First-principles data

crystal	space group	theory	unit cell volume [Å³]	number of formula units Z	volume per atom [Å³]
GaZn2Cu	P6_3/mmc, no. 194	PET-OMat-S (machine-learned potential)	120.9	2	15.11